Simulation summary

Calculations on AgBiO3 in Im-3 with DFT (r2SCAN) yield a volume of the conventional unit cell (40 atoms) of 564.8 Å³ and a volume per atom of 14.12 Å³.